Computed values

crystal & symmetry & method & remark & result \\
\hline
ZnInAsTe & R3m & HSE06 with spin–orbit coupling & - & undoped Seebeck coefficient (a, 600 K) -514 μV/K; undoped Seebeck coefficient (a, 900 K) -341 μV/K; undoped Seebeck coefficient (c, 600 K) -432 μV/K; undoped Seebeck coefficient (c, 900 K) -262 μV/K \\
Cu2HgSnTeS3 & Cm & r2SCAN with spin–orbit coupling & The undoped crystal's own electrons and holes change the coefficient by 10 μV/K or more up to 10¹⁹ per cm³ at 300 K, up to 10²⁰ at 600 K and up to 10²⁰ at 900 K, and the second set's often at heavier doping and lower temperature too. Those values, of which some even have their sign reversed, hang on the gap, and on giving electrons and holes the same relaxation time. r2SCAN usually makes a gap too narrow. HSE06 gives these bands a gap of 0.51 eV & undoped Seebeck coefficient (third, 300 K) -112 μV/K; undoped Seebeck coefficient (third, 600 K) -122 μV/K; undoped Seebeck coefficient (third, 900 K) -106 μV/K \\